Calculated properties

PBEsol gives YTiPd₆ [No. 25] a unit cell volume (Z = 1) of 125.9 Å³.